First-principles data

polonium diiodide (No. 12) by r2SCAN+rVV10 -> volume of the conventional unit cell (6 atoms) 249.8 Å³
LaRu<sub>6</sub>Pd<sub>2</sub>Ga<sub>8</sub> (No. 139) by r2SCAN -> volume of the conventional unit cell (34 atoms) 521.9 Å³
Pd<sub>3</sub>AgH<sub>4</sub> (No. 225) by r2SCAN -> volume of the conventional unit cell 630.4 Å³, number of formula units Z 8
TiIn (No. 51) by PBEsol -> volume of the conventional unit cell 74.47 Å³, number of atoms in the cell 4, volume per atom 18.62 Å³
Au<sub>3</sub>VTe<sub>4</sub> (No. 215) by HISS -> volume of the conventional unit cell (Z = 1) 249.5 Å³
Li2Fe2SeO6 (C2/m) by PBE+U -> volume of the conventional unit cell 236.9 Å³, number of formula units Z 2
Sr<sub>2</sub>HgGe (No. 225) by r2SCAN -> volume of the conventional unit cell 475.2 Å³, number of formula units Z 4
Pb2GeBr6 (P-31m) by r2SCAN+rVV10 -> volume of the conventional unit cell 299.5 Å³, number of atoms in the cell 9
BaPd<sub>2</sub>Ge<sub>2</sub> (No. 139) by r2SCAN -> volume of the conventional unit cell (10 atoms) 222.9 Å³
MgZrZn (No. 129) by SOGGA11 -> volume of the conventional unit cell (6 atoms) 124.6 Å³, volume per atom 20.76 Å³
L10 NiFe (P4/mmm) by MEAM (force field) -> volume of the conventional unit cell (Z = 1) 23.02 Å³
HfTiNb<sub>2</sub>Si<sub>4</sub> (No. 47) by MACE-MPA-0 (machine-learned potential) -> volume of the conventional unit cell 127.3 Å³, number of formula units Z 1